Calculations on orthorhombic CsCuPaTe3 [No. 63] with r2SCAN+rVV10 yield an electron density-of-states effective mass of 11 mₑ, an effective density of states in the conduction band at 300 K of 9.2e+20 cm⁻³, an energy of the next same-spin conduction band above the lowest conduction band of 0.00 eV, a hole DOS mass m_dh of 23 mₑ, an effective valence band density of states (300 K) of 2.7e+21 cm⁻³ and an energy separation to the next valence band of the same spin of 0.00 eV. Calculations on triclinic C6H12Ga4O18P6 [No. 2] with r2SCAN+rVV10 yield an electron density-of-states effective mass of 0.83 mₑ, an effective density of states in the conduction band at 300 K of 1.9e+19 cm⁻³, a CB1–CB2 separation of 0.41 eV, a valence-band hole effective mass of 9.2 mₑ, a hole DOS mass m_dh of 7.0 mₑ and an effective valence band density of states (300 K) of 4.6e+20 cm⁻³.